Simulation summary

compound & space group & method & remark & ideal solar cell efficiency for a 0.5 μm thick absorber with direct absorption only [%] \\
\hline
BiAsN & C2/m & r2SCAN+rVV10 shifted to the HSE06 gap & The value of refractive_index_at_long_wavelengths lies beyond what a crystal can have, so it's doubtful; The value of electronic_permittivity lies beyond what a crystal can have, so it's doubtful & 5.9 \\